Calculated properties

formula, space group, system, theory, remark, result
TiCo2PtSi4, Pm, -, PBEsol, -, density of states within about 0.2 eV of the Fermi level 0.493 states/eV per atom
Ba2HfMoO6, Fm-3m, -, PBEsol, -, density of states within about 0.2 eV of the Fermi level 0.418 states/eV per atom; shear modulus (Hill average) 99.87 GPa; Young's modulus (Hill average) 253.8 GPa; elastic constant C11 361.1 GPa; elastic constant C12 96.07 GPa; elastic constant C44 82.53 GPa
SrAuO2, Cmmm, -, r2SCAN, -, density of states within about 0.2 eV of the Fermi level 0.058 states/eV per atom; shear modulus (Hill average) 37.78 GPa; Young's modulus (Hill average) 100.7 GPa; Poisson's ratio (Hill average) 0.333; longitudinal speed of sound in a polycrystal 4.235 km/s; transverse speed of sound in a polycrystal 2.119 km/s
PdPtCl6, R-3, -, PBEsol+SOC, -, density of states within about 0.2 eV of the Fermi level 0.923 states/eV per atom
Li3BiTe4, Cmmm, -, HISS, -, density of states within about 0.2 eV of the Fermi level 0.146 states/eV per atom
RhNiAs, F-43m, -, LDA (VWN), -, density of states within about 0.2 eV of the Fermi level 0.608 states/eV per atom; mean Fermi velocity 4.165 10⁵ m/s
VB4, Immm, -, r2SCAN, -, density of states within about 0.2 eV of the Fermi level 0.317 states/eV per atom
Al2GaN2As, P3m1, -, SCAN, -, density of states within about 0.2 eV of the Fermi level 0.149 states/eV per atom
Sc3Os3Ge2Si, P-62m, -, r2SCAN, -, density of states within about 0.2 eV of the Fermi level 0.186 states/eV per atom
Y3PtAl3Ge2, P-62m, "(10-10) surface plane, 6.0 Å film", HSE06, -, density of states within about 0.2 eV of the Fermi level 0.252 states/eV per atom
CuBeSe2, I-42d, "+1% uniaxial strain along [110], other dimensions held", EV93, -, density of states within about 0.2 eV of the Fermi level 0.708 states/eV per atom
TiNb3, Fm-3m, "(110) surface plane, 4.6 Å film", r2SCAN+SOC, -, density of states within about 0.2 eV of the Fermi level 1.426 states/eV per atom
MnPdNi2, P4/mmm, -, r2SCAN+SOC, -, "density of states within about 0.2 eV of the Fermi level 0.571 states/eV per atom; largest spin moment on one atom 3.836 μB; largest orbital moment on one atom, in size 0.042 μB"
Sc3Ru2NiSn3, P-62m, "(10-10) surface plane, 19.2 Å film", PBEsol, -, density of states within about 0.2 eV of the Fermi level 0.772 states/eV per atom
WMoRuIr5, Pmm2, -, HSEsol, -, density of states within about 0.2 eV of the Fermi level 0.389 states/eV per atom
NbPd4, I4/m, -, AM05, -, density of states within about 0.2 eV of the Fermi level 0.768 states/eV per atom
RuPt, Pmmn, -, SOGGA, -, density of states within about 0.2 eV of the Fermi level 0.961 states/eV per atom; mean Fermi velocity 4.510 10⁵ m/s
Ni8P, I4/mmm, "(101) surface plane, 9.4 Å film", WC, -, density of states within about 0.2 eV of the Fermi level 1.442 states/eV per atom; spin polarisation near the Fermi level -51.85 %; largest spin moment on one atom 0.436 μB
Yb3InC, Pm-3m, -, WC, -, density of states within about 0.2 eV of the Fermi level 2.815 states/eV per atom
LaCoNiP2, I-4m2, "+2% biaxial strain in the (001) plane, other dimensions held", HSE12, doubtful: it relaxed to a cell whose proportions differ from the given one's by over 8%, "density of states within about 0.2 eV of the Fermi level 0.301 states/eV per atom; spin polarisation near the Fermi level -1.01 %; largest spin moment on one atom 1.906 μB; energy relative to the unstrained cell 10.87 meV/atom; mean in-plane stress, positive in tension 5.129 GPa"
A15 V3Ge, Pm-3n, "+3% uniaxial strain along [110], other dimensions held", HSE06, -, density of states within about 0.2 eV of the Fermi level 0.905 states/eV per atom
RbKPt2O4, Amm2, "(010) surface plane, 9.5 Å film", PBEsol, -, density of states within about 0.2 eV of the Fermi level 0.529 states/eV per atom
AuCu3-type USn3, -, -, PBEsol, not the ground state, density of states within about 0.2 eV of the Fermi level 1.915 states/eV per atom; mean Fermi velocity 1.885 10⁵ m/s; shear modulus (Hill average) 40.87 GPa; Young's modulus (Hill average) 105.2 GPa; elastic constant C11 115.3 GPa; elastic constant C12 65.88 GPa
TaNbMo2, Pmmm, -, optB88-vdW, -, density of states within about 0.2 eV of the Fermi level 0.671 states/eV per atom; mean Fermi velocity 6.868 10⁵ m/s
TiZn2Sn, P4/mmm, -, LAK, -, density of states within about 0.2 eV of the Fermi level 0.308 states/eV per atom; mean Fermi velocity 6.286 10⁵ m/s
Y2RuCo3, R-3m, -, N12, -, density of states within about 0.2 eV of the Fermi level 1.180 states/eV per atom; spin polarisation near the Fermi level -25.30 %; largest spin moment on one atom 0.556 μB
LaPdGe2Si, I4mm, +1% biaxial strain in the (100) plane, LDA, -, "density of states within about 0.2 eV of the Fermi level 0.255 states/eV per atom; mean in-plane stress, positive in tension 1.288 GPa"
RuFeZn4, Pmmm, -, r2SCAN, -, density of states within about 0.2 eV of the Fermi level 0.422 states/eV per atom; spin polarisation near the Fermi level -13.72 %; largest spin moment on one atom 2.571 μB
RuCu3Al, I4mm, on the lattice of CoCu3Al, AM05, -, density of states within about 0.2 eV of the Fermi level 0.684 states/eV per atom
NbIr2, I41/amd, "(001) surface plane, 18.0 Å film", LDA, -, density of states within about 0.2 eV of the Fermi level 0.642 states/eV per atom
B2 RuAl, -, "+1.6% biaxial strain in the (110) plane, other dimensions held", PBEsol, -, "density of states within about 0.2 eV of the Fermi level 0.810 states/eV per atom; mean Fermi velocity 5.473 10⁵ m/s; energy relative to the unstrained cell 10.56 meV/atom; mean in-plane stress, positive in tension 7.677 GPa"
SnSeTe, C2/m, -0.5% biaxial strain in the (100) plane, r2SCAN, "doubtful: the average over energy may be far from the value at the Fermi level itself, and can even change the other way", density of states within about 0.2 eV of the Fermi level 0.363 states/eV per atom